{"compound": "samarium oxide bromide (SmOBr)", "space_group": "P4/nmm", "method": "r²SCAN+rVV10", "unit-cell volume [Å³]": 122.8, "number of atoms in the cell": 6}
{"compound": "In5AlP6 (indium aluminum phosphide)", "space_group": "Pm", "method": "hybrid DFT (HSE06)", "conventional cell volume (12 atoms) [Å³]": 296.4}
{"compound": "SnBiBr (tin bismuth bromide)", "space_group": "P3m1", "method": "rVV10", "unit cell volume [Å³]": 93.58, "number of atoms in the cell": 3}
{"compound": "SrO4Cl2", "space_group": "Ccce", "method": "r²SCAN+D3(BJ)", "cell volume (Z = 4) [Å³]": 434.0}
{"compound": "ordered ZnGe0.5Si0.5N2", "space_group": "Pc", "method": "PET-OMAD-S (machine-learned potential)", "unit cell volume (16 atoms) [Å³]": 172.5}
{"compound": "intermetallic PtAu2In", "space_group": "I-4m2", "method": "mBEEF", "unit cell volume [Å³]": 135.7, "number of formula units Z": 2}
{"compound": "C54 TiSi2", "space_group": "Fddd", "method": "DFT (LDA)", "unit cell volume [Å³]": 324.8, "number of atoms in the cell": 24}
{"compound": "SnPtSe4 (tin platinum selenide)", "space_group": "C2/m", "method": "rev-vdW-DF2", "unit-cell volume (12 atoms) [Å³]": 286.1}
{"compound": "bismuth selenide iodide (BiSeI)", "space_group": "Cmc21", "method": "rVV10", "unit cell volume [Å³]": 424.8, "number of formula units Z": 4}
{"compound": "Cs4Li3F7", "space_group": "P321", "method": "DFT (r2SCAN)", "unit cell volume [Å³]": 324.9, "number of formula units Z": 1}
{"compound": "ordered Mg0.4Zn0.6S0.2Se0.8", "space_group": "Imm2", "method": "PET-OMat-S (machine-learned potential)", "cell volume [Å³]": 483.3, "number of atoms in the cell": 20}
{"compound": "Mg3Zn3S4Te2", "space_group": "P3m1", "method": "PET-OMat-S (machine-learned potential)", "volume of the conventional unit cell [Å³]": 298.2, "number of atoms in the cell": 12}
{"compound": "Hf2Zr4BC3", "space_group": "C2", "method": "PET-OMAD-S (machine-learned potential)", "unit-cell volume (Z = 2) [Å³]": 310.4}
{"compound": "ordered Sn0.25Si0.75O2", "space_group": "C2/m", "method": "DFT-PBEsol", "unit cell volume (24 atoms) [Å³]": 212.3}
{"compound": "BePb3S3Se", "space_group": "R3m", "method": "RPBE", "volume of the unit cell (hexagonal axes, Z = 3) [Å³]": 743.6}
{"compound": "intermetallic MnIr4", "space_group": "I4/m", "method": "hybrid DFT (HSE06)", "remark": "not the ground state", "unit cell volume [Å³]": 140.8, "number of formula units Z": 2}
{"compound": "HfGeSe", "space_group": "P4/nmm", "method": "DFT (r2SCAN)", "volume of the conventional unit cell [Å³]": 113.0, "number of atoms in the cell": 6}
{"compound": "CaLa2SnO6 (calcium lanthanum tin oxide)", "space_group": "P21/c", "method": "MACE-MPA-0 (machine-learned potential)", "volume of the conventional unit cell [Å³]": 292.4, "number of formula units Z": 2}
{"compound": "ordered In0.75Ga0.25S", "space_group": "Cmcm", "method": "SevenNet-0 (machine-learned potential)", "conventional cell volume (32 atoms) [Å³]": 820.3}
{"compound": "CaPbGeO5", "space_group": "C2/c", "method": "DFT (r2SCAN)", "unit cell volume (Z = 4) [Å³]": 436.5}
{"compound": "intermetallic LaNi3Al2", "space_group": "P6/mmm", "method": "DFT (r2SCAN)", "cell volume [Å³]": 93.84, "number of atoms in the cell": 6}
{"compound": "intermetallic CuAl", "space_group": "Cm", "method": "DFT (r2SCAN)", "cell volume V [Å³]": 157.4, "number of formula units Z": 6}
{"compound": "ordered BeTe0.5S0.5", "space_group": "P2/m", "method": "PBEsol+D3(BJ)", "volume of the unit cell [Å³]": 143.3, "number of atoms in the cell": 8}
{"compound": "ordered Lu2Sn0.5Si0.5S", "space_group": "I-4m2", "method": "MS-PBEl", "unit cell volume (16 atoms) [Å³]": 362.3}